Simulation summary

1. Co1 F2 Na5 O4 [C2/c]: r2SCAN total spin moment per formula unit 0.00 μB
2. TiTaW3Cd [P4/nmm]: r2SCAN magnetic moment 0.00 μB/formula unit
3. Ag2 Hf1 O3 [P6$_{3}$/mcm]: r2SCAN total spin moment 0.00 μB per formula unit
4. La1 O4 Sr1 V1 [Fmm2]: HSE06 (remark: another spin order may be lower) magnetic moment 2.00 μB per formula unit
5. Cr1 Nb4 S8 [P6$_{3}$/mmc]: r2SCAN magnetic moment 0.00 μB per formula unit
6. Lu1 Na2 O4 Sc1 [R$\bar{3}$m]: r2SCAN net moment 0.00 μB/formula unit
7. Fe3 Sn1 [P6$_{3}$/mmc]: r2SCAN magnetic moment 7.58 μB/formula unit
8. Mg2 Mn1 Na3 Se6 [C2/m]: r2SCAN (remark: the magnetic order is undecided) total spin moment per formula unit 2.66 μB
9. Ge1 Sb1 Si2 [R$\bar{3}$m]: r2SCAN+D4 net magnetic moment 0.00 μB per formula unit
10. Co2 Cu1 Ni1 [R3m]: PBEsol (remark: other calculations of this phase find no net moment) total spin moment per formula unit 3.61 μB
11. Co4 Mn1 Ti1 [F$\bar{4}$3m]: PBEsol net magnetic moment 7.77 μB/formula unit
12. Au1 Li1 Sn1 [Pnma]: r2SCAN magnetic moment per formula unit 0.00 μB
13. O3 Sc1 Y1 [Ibca]: r2SCAN+rVV10 net moment 0.00 μB/formula unit
14. Cs1 Cu1 Hg2 Si2 Te6 [P$\bar{1}$]: r2SCAN+rVV10 magnetic moment 0.00 μB/formula unit
15. Mn2 Ni5 Si1 [P4/mmm]: r2SCAN magnetic moment per formula unit 0.35 μB
16. Hf1 O6 Ru1 Zn1 [P2$_{1}$/c]: r2SCAN (remark: the magnetic order is undecided) net moment per formula unit 0.00 μB